Computed values

Calculations on In2AlP2As in I-4m2 with GFN1-xTB (tight binding) yield an elastic constant C44 of 26.17 GPa, a Poisson's ratio (Hill average) of 0.349, a Vickers hardness (empirical estimate) of 3.324 GPa, a longitudinal speed of sound in a polycrystal of 4.650 km/s, a transverse speed of sound in a polycrystal of 2.238 km/s and an elastic Debye temperature of 256.9 K.

With PET-OMat-S (machine-learned potential), we obtain for Mg4Au3In in P4/mmm an elastic constant C44 of 41.42 GPa, a Poisson's ratio (Hill average) of 0.343, a longitudinal speed of sound in a polycrystal of 3.404 km/s, a transverse speed of sound in a polycrystal of 1.662 km/s and an elastic Debye temperature of 208.1 K.

Calculations on V2Ru3 in I4/mmm with PET-OMat-S (machine-learned potential) yield an elastic constant C44 of 78.85 GPa, a Poisson's ratio (Hill average) of 0.327, a longitudinal speed of sound in a polycrystal of 6.011 km/s, a transverse speed of sound in a polycrystal of 3.046 km/s and an elastic Debye temperature of 423.3 K.

Calculations on InScO3 in R3c with PET-OMAD-S (machine-learned potential) yield an elastic constant C44 of 66.58 GPa, a Poisson's ratio (Hill average) of 0.333, a longitudinal speed of sound in a polycrystal of 6.652 km/s, a transverse speed of sound in a polycrystal of 3.330 km/s and an elastic Debye temperature of 483.5 K.

Calculations on rhombohedral Sr3Ba3Ge2O2 in R-3m with MACE-MPA-0 (machine-learned potential) yield an elastic constant C44 of 30.31 GPa, a highest zone-centre vibration of the computed cell of 304.8 cm⁻¹, a Poisson's ratio (Hill average) of 0.227, a longitudinal speed of sound in a polycrystal of 4.133 km/s, a transverse speed of sound in a polycrystal of 2.456 km/s and an elastic Debye temperature of 264.8 K.

With GFN1-xTB (tight binding), we obtain for PtNi2Si4 in R-3m an elastic constant C44 of 30.09 GPa, a Poisson's ratio (Hill average) of 0.352, a longitudinal speed of sound in a polycrystal of 4.326 km/s, a transverse speed of sound in a polycrystal of 2.067 km/s and an elastic Debye temperature of 279.1 K.

With MACE-MPA-0 (machine-learned potential), we obtain for rhombohedral VCaSb2 in R3m (remark: doubtful: it relaxed to a cell whose proportions differ from the given one's by over 8%) an elastic constant C44 of 29.57 GPa, a Poisson's ratio (Hill average) of 0.345, a longitudinal speed of sound in a polycrystal of 3.611 km/s, a transverse speed of sound in a polycrystal of 1.756 km/s and an elastic Debye temperature of 197.5 K.

With PET-OMat-S (machine-learned potential), we obtain for tetragonal Al3CoRh2 in P4/mmm an elastic constant C44 of 113.9 GPa, a Poisson's ratio (Hill average) of 0.271, a longitudinal speed of sound in a polycrystal of 6.516 km/s, a transverse speed of sound in a polycrystal of 3.651 km/s and an elastic Debye temperature of 515.8 K.

With PET-MAD-S 1.6 (machine-learned potential), we obtain for MgScTi2N in P4/mmm an elastic constant C44 of 71.47 GPa, a Poisson's ratio (Hill average) of 0.281, a longitudinal speed of sound in a polycrystal of 7.199 km/s, a transverse speed of sound in a polycrystal of 3.976 km/s and an elastic Debye temperature of 526.0 K.

With PET-OMat-S (machine-learned potential), we obtain for rhombohedral KGeAs in R3m an elastic constant C44 of 16.07 GPa, a Poisson's ratio (Hill average) of 0.232, a longitudinal speed of sound in a polycrystal of 3.849 km/s, a transverse speed of sound in a polycrystal of 2.273 km/s and an elastic Debye temperature of 245.8 K.

With PET-OMat-S (machine-learned potential), we obtain for tetragonal AlIn4CuSe8 in P-42m an elastic constant C44 of 22.37 GPa, a Poisson's ratio (Hill average) of 0.263, a longitudinal speed of sound in a polycrystal of 3.170 km/s, a transverse speed of sound in a polycrystal of 1.799 km/s and an elastic Debye temperature of 194.9 K.

Calculations on In4Al2PAs5 in P3m1 with GAM yield an elastic constant C44 of 25.17 GPa, a Poisson's ratio (Hill average) of 0.240, a Vickers hardness (empirical estimate) of 4.605 GPa, a longitudinal speed of sound in a polycrystal of 4.406 km/s, a transverse speed of sound in a polycrystal of 2.578 km/s and an elastic Debye temperature of 281.2 K.